DFT results

1. Ag2TeSe2S (space group Cmc21): r2SCAN+rVV10 distance to the convex hull 63 meV/atom, atomization energy per atom 2.91 eV/atom, theoretical density 5.41 g/cm3, energy of formation including the spin-orbit interaction -0.013 eV/atom
2. ThNBr (space group P4/nmm), C substitutional on N: r2SCAN+rVV10 with HSE06 band edges (remark: further charges may be stable) emission FWHM at room temperature for electron capture in charge state 0 0.44 eV
3. RbSc3In3(NO2)F20 (space group P1): r²SCAN theoretical density 3.56 g/cm3, atomization energy per atom 4.70 eV/atom
4. HfNb4Mn5 (space group P4/mmm): r²SCAN modulus of rigidity (G) 101 GPa, Young's modulus of elasticity 263 GPa, Poisson coefficient 0.30, theoretical density 9.48 g/cm3, bulk modulus 218 GPa, A^U 0.80
5. hafnium vanadium molybdenum oxide HfV2MoO6 (space group R3): r2SCAN+U shifted to the HSE06 gap calculated energy difference ΔE (absorption onset minus band gap) 0.13 eV, energy at which direct absorption first reaches 10 per micrometre 2.07 eV, direct contribution to the absorption coefficient at 589 nm 44 per μm, ideal solar cell efficiency for a 0.5 μm thick absorber with direct absorption only 14.4 %
6. SrY2Si3O10 (space group P-1), at T = 300 K: r²SCAN lattice thermal conductivity along the a axis within a single 100 nm grain 2.7 W/(m·K), lattice thermal conductivity along the b axis within a single 100 nm grain 2.3 W/(m·K), intragrain lattice thermal conductivity along c for a grain size of 100 nm 2.3 W/(m·K)
7. lanthanum niobium oxide LaNb2O6 (space group C2/m): r²SCAN reflectance at 450 nm 9 %, reflectance at 550 nm 12 %, reflectance at 633 nm 16 %, reflectance at 650 nm 16 %
8. LiNaGeF6 (space group P312): PET-MAD-S 1.6 (machine-learned potential) (remark: without LO-TO splitting) highest phonon wavenumber at q = 0 (without LO–TO splitting) 603 cm^-1